With r²SCAN+rVV10, we obtain for BaNiC2 in Amm2 an energy of formation of -0.12 eV/atom.